DFT results

At the DFT-r2SCAN level, CoNi8 [Cmcm, orthorhombic] shows a volume of the conventional unit cell (Z = 4) of 382.3 Å³ and a volume per atom of 10.62 Å³.
According to DFT-r2SCAN, RbK2YV2O8 [P-3m1, trigonal] has a volume of the conventional unit cell (Z = 1) of 233.0 Å³.
At the DFT-r2SCAN level, Cu2SnO4 [Fd-3m, cubic] shows a volume of the conventional unit cell (56 atoms) of 632.5 Å³.
According to DFT-PBEsol, MgLiBi [F-43m] has a volume of the conventional unit cell of 272.1 Å³ and a number of formula units Z of 4.
According to DFT-r2SCAN, Ag5V2O8 [P-4, tetragonal] has a volume of the conventional unit cell (15 atoms) of 220.5 Å³.
According to PET-OMat-S (machine-learned potential), MgCdSSe [R3m] has a volume of the conventional unit cell (hexagonal axes) of 317.7 Å³ and a number of formula units Z of 3.
At the DFT-r2SCAN level, LaAgAsF [P4/nmm, tetragonal] shows a volume of the conventional unit cell (Z = 2) of 153.2 Å³.
According to DFT-PBE, MgZnSSe [Cm] has a volume of the conventional unit cell (8 atoms) of 186.9 Å³ and a volume per atom of 23.36 Å³.
According to r2SCAN+rVV10, TaSbO5 [Cc, monoclinic] has a volume of the conventional unit cell of 325.1 Å³ and a number of atoms in the cell of 28.
According to DFT-r2SCAN, Dy3CuGeS7 [P63] has a volume of the conventional unit cell (Z = 2) of 487.7 Å³.
At the DFT (LDA) level, Y3InN4 [R-3m] shows a volume of the conventional unit cell (hexagonal axes) of 325.0 Å³, a number of atoms in the cell of 24 and a volume per atom of 13.54 Å³.
According to DFT-r2SCAN, LuTiTaO6 [Pna21] has a volume of the conventional unit cell (36 atoms) of 411.1 Å³ and a volume per atom of 11.42 Å³.
At the SevenNet-l3i5 (machine-learned potential) level, ScCu2InO4 [P-3m1, trigonal] shows a volume of the conventional unit cell (Z = 1) of 108.9 Å³ and a volume per atom of 13.61 Å³.
According to DFT-PBEsol, Os2AlSi [Fm-3m, cubic] has a volume of the conventional unit cell (16 atoms) of 206.2 Å³ and a volume per atom of 12.89 Å³.
According to DFT-PBE, Ti2Ta2Co5Ni [P4/mmm] has a volume of the conventional unit cell of 132.4 Å³ and a number of formula units Z of 1.
According to DFT-r2SCAN, ZnTlAlS3Te [P1, triclinic] has a volume of the conventional unit cell (Z = 1) of 178.2 Å³.
At the DFT-PBEsol level, Zr2Zn2AlIn3 [Fmmm, orthorhombic] shows a volume of the conventional unit cell of 600.1 Å³ and a number of formula units Z of 4.
At the r2SCAN+rVV10 level, Cu7Ti10S20 [Cm, monoclinic] shows a volume of the conventional unit cell (Z = 2) of 1273 Å³.
According to DFT-PBEsol, ordered Ba0.5Sr0.5 [I4_1/amd, tetragonal] has a volume of the conventional unit cell (16 atoms) of 871.3 Å³ and a volume per atom of 54.46 Å³.
According to PET-OMat-S+D3(BJ) (machine-learned potential), AlB5N5As [Cm] has a volume of the conventional unit cell of 299.3 Å³ and a number of formula units Z of 2.
At the optB88-vdW level, ZrCr2Mn [F-43m, cubic] shows a volume of the conventional unit cell (16 atoms) of 216.3 Å³ and a volume per atom of 13.52 Å³.
At the DFT-r2SCAN level, LaRuMnSi2 [F222] shows a volume of the conventional unit cell (60 atoms) of 1077 Å³.
At the r2SCAN+rVV10 level, Ni2GaSn [Pmn2_1, orthorhombic] shows a volume of the conventional unit cell of 113.0 Å³, a number of atoms in the cell of 8 and a volume per atom of 14.12 Å³.
At the r2SCAN+rVV10 level, Ba3ThTe7 [Imm2, orthorhombic] shows a volume of the conventional unit cell of 844.1 Å³ and a number of atoms in the cell of 22.
At the DFT-PBEsol level, MgHg2Hf3Ti3Ag3 [Cmm2, orthorhombic] shows a volume of the conventional unit cell of 446.9 Å³ and a number of atoms in the cell of 24.
At the r2SCAN+rVV10 level, Na3Ac2UTe6 [C2/m, monoclinic] shows a volume of the conventional unit cell (Z = 2) of 845.0 Å³.
According to PET-OMat-S (machine-learned potential), CaPtAsN [P4/nmm] has a volume of the conventional unit cell (8 atoms) of 140.3 Å³.
At the r2SCAN+rVV10 level, RbK2Bi [Fm-3m, cubic] shows a volume of the conventional unit cell (Z = 4) of 635.8 Å³ and a volume per atom of 39.74 Å³.
At the SevenNet-0 (machine-learned potential) level, FeOsBi2I2 [P2/m, monoclinic] shows a volume of the conventional unit cell of 159.9 Å³ and a number of atoms in the cell of 6.
According to LDA+SOC, V3W [Fm-3m, cubic] has a volume of the conventional unit cell of 211.4 Å³ and a number of formula units Z of 4.
At the DFT-r2SCAN level, CdGe2P2 [P1] shows a volume of the conventional unit cell of 451.8 Å³ and a number of atoms in the cell of 20.
According to optB88-vdW, Mo3ReS8 [Pmm2, orthorhombic] has a volume of the conventional unit cell of 217.9 Å³ and a number of atoms in the cell of 12.